1. ordered Na₀.₇₅Li₀.₂₅F (#221): PET-OMAD-S (machine-learned potential) (remark: doubtful: the cell and its end members may not have kept one structure) mixing energy relative to LiF and NaF in the Fm3̄m structure 53.05 meV/atom